{"formula": "BrCl", "sg": "P-1, No. 2", "xc": "r2SCAN+rVV10", "cell volume V (Z = 8) [Å³]": 490.2, "volume per atom [Å³]": 30.64}